With HLE16, we obtain for Ca4H6BrCl [C2/m, No. 12] (-0.75% biaxial strain parallel to (010)) a mean electronic relative permittivity of 4.200 and a long-wavelength refractive index (mean over directions) of 2.049.